[r2SCAN+rVV10] tetragonal GaSiO3 (P43212, No. 96): magnetic moment = 0.00 μB per formula unit
[DFT (r2SCAN)] orthorhombic La3YSn2 (Ibam, No. 72): net moment per formula unit = 3.61 μB
[DFT (PBE)] cubic Th3Sb (Pm-3m, No. 221): net magnetic moment = 0.00 μB per formula unit
[r2SCAN+rVV10] monoclinic Ba2SrTeO6 (C2/m, No. 12): total magnetic moment = 0.00 μB/formula unit